Simulation summary

Crystal & Symmetry & Theory & Result \\
\hline
Mg2Pt3Ga2 & R-3m & r²SCAN & distance to the convex hull 7 meV atom⁻¹; cohesive energy (E$_{coh}$) 4.53 eV atom⁻¹; N(E$_F$) 0.20 per eV per atom; Sommerfeld parameter γ from the bare DOS at E$_F$ 3.29 mJ/(mol K²); mass per unit volume 11.19 g/cc; ΔE$_f$ with SOC -0.770 eV atom⁻¹ \\
Co$_4$Se$_8$Sn & No. 216 & r²SCAN & constant-volume heat capacity (Cv, 50 K) 77 J/(mol K); constant-volume heat capacity (Cv, 100 K) 188 J/(mol K); constant-volume heat capacity (Cv, 200 K) 277 J/(mol K); constant-volume heat capacity (Cv, 298 K) 302 J/(mol K); constant-volume heat capacity (Cv, 600 K) 318 J/(mol K); constant-volume heat capacity (Cv, 1000 K) 322 J/(mol K) \\
Al$_2$Nb$_2$Zr & No. 127 & r²SCAN & distance to the convex hull 63 meV atom⁻¹; cohesive energy (E$_{coh}$) 5.51 eV atom⁻¹; N(E$_F$) 0.59 per eV per atom; Sommerfeld parameter γ from the bare DOS at E$_F$ 6.90 mJ/(mol K²); mass per unit volume 6.07 g/cc \\
TbMo6S8 & R-3 & r²SCAN & distance to the convex hull 0.0 meV atom⁻¹; N(E$_F$) 0.38 per eV per atom; Sommerfeld parameter γ from the bare DOS at E$_F$ 13.2 mJ/(mol K²); mass per unit volume 6.03 g/cc \\
SrScHfPt2 & I-4m2 & r²SCAN & distance to the convex hull 49 meV atom⁻¹; cohesive energy (E$_{coh}$) 5.69 eV atom⁻¹; N(E$_F$) 0.96 per eV per atom; Sommerfeld parameter γ from the bare DOS at E$_F$ 11.30 mJ/(mol K²); mass per unit volume 9.98 g/cc; ΔE$_f$ with SOC -0.977 eV atom⁻¹ \\
Ge$_2$La$_3$Pd$_4$ & No. 12 & r²SCAN & distance to the convex hull 54 meV atom⁻¹; cohesive energy (E$_{coh}$) 4.91 eV atom⁻¹; N(E$_F$) 0.68 per eV per atom; Sommerfeld parameter γ from the bare DOS at E$_F$ 14.40 mJ/(mol K²); mass per unit volume 7.95 g/cc \\
Ca$_2$Ga$_4$Ir$_3$Zn & No. 115 & r²SCAN & distance to the convex hull 46 meV atom⁻¹; cohesive energy (E$_{coh}$) 4.42 eV atom⁻¹; N(E$_F$) 0.46 per eV per atom; Sommerfeld parameter γ from the bare DOS at E$_F$ 10.8 mJ/(mol K²); mass per unit volume 9.15 g/cc; ΔE$_f$ with SOC -0.568 eV atom⁻¹ \\
Ba5Sm8Mn4O21 & I4/m & r2SCAN+U & entropy of lattice vibrations at 50 K 91 J/(mol K); entropy of lattice vibrations at 100 K 296 J/(mol K); entropy of lattice vibrations at 200 K 688 J/(mol K); entropy of lattice vibrations at 298 K 992 J/(mol K); entropy of lattice vibrations at 600 K 1600 J/(mol K); entropy of lattice vibrations at 1000 K 2071 J/(mol K) \\
As$_4$Ba$_3$Mg$_2$ & No. 12 & r2SCAN+rVV10 & entropy of lattice vibrations at 50 K 51.3 J/(mol K); entropy of lattice vibrations at 100 K 140.4 J/(mol K); entropy of lattice vibrations at 200 K 269.1 J/(mol K); entropy of lattice vibrations at 298 K 352.8 J/(mol K); entropy of lattice vibrations at 600 K 505.8 J/(mol K); entropy of lattice vibrations at 1000 K 620.1 J/(mol K) \\
Ta6S & P-1 & r²SCAN & constant-volume heat capacity (Cv, 50 K) 58.1 J/(mol K); constant-volume heat capacity (Cv, 100 K) 116.9 J/(mol K); constant-volume heat capacity (Cv, 200 K) 154.0 J/(mol K); constant-volume heat capacity (Cv, 298 K) 164.5 J/(mol K); constant-volume heat capacity (Cv, 600 K) 172.2 J/(mol K); constant-volume heat capacity (Cv, 1000 K) 173.6 J/(mol K) \\
Ba$_4$CaCu$_3$O$_9$ & No. 223 & r²SCAN & entropy of lattice vibrations at 50 K 39 J/(mol K); entropy of lattice vibrations at 100 K 139 J/(mol K); entropy of lattice vibrations at 200 K 325 J/(mol K); entropy of lattice vibrations at 298 K 462 J/(mol K); entropy of lattice vibrations at 600 K 734 J/(mol K); entropy of lattice vibrations at 1000 K 945 J/(mol K) \\
CrNiP$_2$Sr & No. 119 & r²SCAN & distance to the convex hull 0.0 meV atom⁻¹; cohesive energy (E$_{coh}$) 4.22 eV atom⁻¹; N(E$_F$) 0.25 per eV per atom; Sommerfeld parameter γ from the bare DOS at E$_F$ 3.00 mJ/(mol K²); mass per unit volume 4.87 g/cc \\